Simulation summary

r2SCAN+D3(BJ)-ATM predicts that FrRb$_{3}$I$_{4}$ (francium rubidium iodide) in Cmmm has a lowest optical phonon at the zone centre (negative if imaginary) of 20.43 cm⁻¹, a mean electronic relative permittivity of 2.696 and a long-wavelength refractive index (mean over directions) of 1.642.
r2SCAN + SOC predicts that hole transport in PdAu$_{2}$F$_{6}$ (palladium gold fluoride) in P$\bar{1}$ (remark: The undoped crystal's own electrons and holes change the coefficient by 10 μV/K or more up to 10²⁰ per cm³ at 600 K and up to 10²¹ at 900 K, and the second set's often at heavier doping and lower temperature too. Those values, of which some even have their sign reversed, hang on the gap, and on giving electrons and holes the same relaxation time. r2SCAN usually makes a gap too narrow. HSE06 gives these bands a gap of 1.90 eV; The holes are so heavy that they may hop rather than move in bands, which the calculation assumes) has a highest power factor over relaxation time (300 K) of 8.9 ×10¹⁰ W/(m K² s), a highest power factor over relaxation time (600 K) of 9.3 ×10¹⁰ W/(m K² s) and a highest power factor over relaxation time (900 K) of 5.7 ×10¹⁰ W/(m K² s).
HSE06 + SOC predicts that RhSbP in P2$_{1}$/c has a undoped conductivity over relaxation time (best conducting, 600 K) of 0.015 ×10¹⁸ per Ω m s, a undoped conductivity over relaxation time (best conducting, 900 K) of 0.33 ×10¹⁸ per Ω m s, a undoped conductivity over relaxation time (second, 600 K) of 0.0080 ×10¹⁸ per Ω m s, a undoped conductivity over relaxation time (second, 900 K) of 0.17 ×10¹⁸ per Ω m s, a undoped conductivity over relaxation time (third, 600 K) of 0.0056 ×10¹⁸ per Ω m s and a undoped conductivity over relaxation time (third, 900 K) of 0.14 ×10¹⁸ per Ω m s.
HSE gives TiSnSe2 in P-6m2 a sizes of the largest moments within atomic spheres (Ti) of 0.56 μB.
the Wannier-Mott model (on r2SCAN's masses and permittivity) gives RbInTe$_{2}$ (rubidium indium telluride) in I4/mcm (remark: by the Wannier-Mott model) a calculated binding energy of the exciton that the optical gap counts of 0.10 eV.
r2SCAN with HSE06 band edges gives an interstitial H atom (H$_{\mathrm{i}}$) in K$_{3}$(CO$_{3}$)F in R$\bar{3}$c (Δμ at the growth limit of lowest defect ΔH$_{f}$) a formation energy with Fermi level at valence band top (charge +1) of -0.84 eV, a formation energy with Fermi level at valence band top (charge 0) of 3.14 eV and a formation energy with Fermi level at valence band top (charge -1) of 5.69 eV.
r²SCAN gives Ti$_{2}$Ru$_{4}$Ga$_{3}$ intermetallic in P$\bar{3}$m1 a permittivity at 633 nm (ε1) of 25 and a permittivity at 633 nm (ε2) of 34.
r2SCAN with HSE06 band edges predicts that Co on Ga's site in SrGa2Ge2O8 in P21/c (site 4e at 0.43 0.08 0.73) (remark: further charges may be stable) has a transition level above valence band (+1/0) of 1.63 eV, a transition level below conduction band (+1/0) of 3.52 eV, a transition level above valence band (0/-1) of 3.49 eV and a transition level below conduction band (0/-1) of 1.66 eV.
r2SCAN+rVV10 with HSE06 band edges gives P41212 MgAs4(101) on I41/amd TaBO4(110) a valence offset (film less substrate) of 3.68 eV and a conduction offset (film less substrate) of -0.21 eV.
r2SCAN+rVV10 gives Na$_{8}$UO$_{6}$ (sodium uranium oxide) in R$\bar{3}$ (absolute temperature 600 K) a lattice thermal conductivity of 2.1 W/(m K), an isotopically pure lattice thermal conductivity of 2.1 W/(m K), a lattice thermal conductivity in 100 nm grains of 1.7 W/(m K), a lattice thermal diffusivity of 0.88 mm²/s, an isochoric heat capacity of 2.35 MJ/(m³ K) and a heat capacity weighted anharmonic linewidth percent of frequency of 7.5.
r2SCAN+rVV10 shifted to the HSE06 gap predicts that Sr$_{2}$ZnBiSb (strontium zinc bismuth antimonide) in Cmc2$_{1}$ has a refractive index at long wavelengths of 3.35, an electronic permittivity of 11.3, a refractive index at 589 nm of 4.16, a birefringence at long wavelengths of 0.039, a birefringence at 589 nm of 0.253 and an onset of direct absorption at 1 per μm of 0.99 eV.
r2SCAN+U gives SrCu$_{2}$F$_{6}$ (strontium copper fluoride) in C2/m a largest spin moment within a sphere of 0.81 μB.
r2SCAN+rVV10 predicts that Tl$_{2}$TcI$_{2}$Br$_{4}$ in C2/m has a nearest neighbours (Tc–Br) of 2.51 Å, a nearest neighbours (Tc–I) of 2.74 Å and a nearest neighbours (Tl–Br) of 3.44 Å.
r²SCAN gives Ca$_{5}$In$_{2}$Ge (calcium indium germanide) in I4/mcm a states at the Fermi level per eV per atom of its element (Ca 3d) of 0.45, a states at the Fermi level per eV per atom of its element (In 5s) of 0.027, a states at the Fermi level per eV per atom of its element (In 5p) of 0.98, a states at the Fermi level per eV per atom of its element (Ge 4s) of 0.013 and a states at the Fermi level per eV per atom of its element (Ge 4p) of 0.42.
r2SCAN+U gives AcCrMoO$_{6}$ (actinium chromium molybdenum oxide) in P312 a quadrupole coupling size (O) of 0.965 MHz and a highest NQR line (O) of 0.268 MHz.
HSE predicts that SrGd2O4 in Pnma has a calculated least direct gap of 5.07 eV.
r2SCAN with HSE06 band edges predicts that interstitial Fe in cubic Sc2O3 in Ia-3 (remark: further charges may be stable) has a transition level above valence band (+1/0) of 4.74 eV and a transition level below conduction band (+1/0) of 0.95 eV.
r²SCAN predicts that wolframite-type ScTaO4 in P2/c has a lattice thermal conductivity along a at 300 K by the Boltzmann equation in r2SCAN of 9.73 W/(m K), a lattice thermal conductivity along b at 300 K by the Boltzmann equation in r2SCAN of 6.74 W/(m K), a lattice thermal conductivity along c at 300 K by the Boltzmann equation in r2SCAN of 11.86 W/(m K), a free path beyond which half of the heat is carried at 300 K by the Boltzmann equation in r2SCAN of 41.9 nm, a mean lattice thermal conductivity with one isotope of each element at 300 K by the Boltzmann equation in r2SCAN of 9.45 W/(m K) and a share of the heat-carrying phonons' scattering that is by four-phonon collisions at 300 K by the Boltzmann equation in r2SCAN of 3.3 %.
r2SCAN+U predicts that CaLaMnSnO6 in P1 has an elastic constant (C44) of 89.6 GPa, an elastic constant (C55) of 77.9 GPa, an elastic constant (C66) of 62.8 GPa, an elastic constant (C14) of 4.1 GPa, an elastic constant (C15) of -10.8 GPa and an elastic constant (C16) of -20.4 GPa.
G₀W₀@r2SCAN gives Rb$_{2}$LiTaO$_{4}$ (rubidium lithium tantalum oxide) in C222$_{1}$ a least direct gap by G0W0 from r2SCAN of 6.52 eV and an excess of the least direct gap over the band gap by G0W0 from r2SCAN of 0.00 eV.
r²SCAN predicts that copper dissolved at low concentration in CeZn$_{3}$ intermetallic in Pnma (remark: it replaces Zn; with a chemical potential of -0.3 eV for the replaced atom) has a heat of solution from its element of -0.06 eV.
HSE06 + SOC gives hole transport in Sr$_{3}$In$_{5}$ intermetallic in Cmcm a highest power factor over relaxation time (300 K) of 0.38 ×10¹⁰ W/(m K² s), a highest power factor over relaxation time (600 K) of 2.0 ×10¹⁰ W/(m K² s) and a highest power factor over relaxation time (900 K) of 5.0 ×10¹⁰ W/(m K² s).
r²SCAN gives Ag$_{2}$CdSiSeS$_{3}$ in Cm an electronic permittivity by r2SCAN of 6.20.
r²SCAN gives Mg$_{15}$Al intermetallic in P$\bar{6}$m2 a states at the Fermi level of 0.37 per eV per atom.
r²SCAN predicts that AgGeSbO$_{5}$ in C2/c has an electrons per atom (filled shells, Ag 4d) of 9.9, a band centre from the valence band top (filled shells, Ag 4d) of -1.16 eV, an electrons per atom (filled shells, Ge 4s) of 0.5, a band centre from the valence band top (filled shells, Ge 4s) of -8.81 eV, an electrons per atom (filled shells, Ge 4p) of 1.0 and a band centre from the valence band top (filled shells, Ge 4p) of -5.61 eV.
r²SCAN gives TaRu intermetallic in Cmmm a permittivity at 633 nm (ε1) of 6.8 and a permittivity at 633 nm (ε2) of 26.
GGA-PBEsol gives Ca$_{2}$Rh$_{3}$Ni intermetallic in R$\bar{3}$m (-1% [1$\bar{1}$00] uniaxial strain) (remark: without LO-TO splitting) a highest zone-center phonon frequency of 271 cm⁻¹.
r2SCAN+D3(BJ) gives a sheet of Mo3S2Se3Te in Cm (1 layer) a cleavage energy of 0.46 J/m².
r²SCAN predicts that ZrPdSb2 in P4/nmm has a nearest neighbours (Pd–Sb) of 2.69 Å, a nearest neighbours (Sb–Sb) of 3.00 Å and a nearest neighbours (Zr–Sb) of 3.10 Å.
r²SCAN predicts that the (101) facet of Mg$_{4}$Pt$_{3}$H$_{5}$ (magnesium platinum hydride) in I4mm has a surface energy of 0.80 J/m².
HSE predicts that CaPtGeSi$_{2}$ in I4mm (lattice parameters set to CaNiGeSi$_{2}$ values) has a lowest optical phonon at the zone centre (negative if imaginary) of 106.4 cm⁻¹.
r²SCAN gives Ba$_{5}$Au intermetallic in P4/mmm a cohesive energy of 2.53 eV/atom, a density of 4.59 g/cm³ and a formation energy with spin-orbit coupling of -0.258 eV/atom.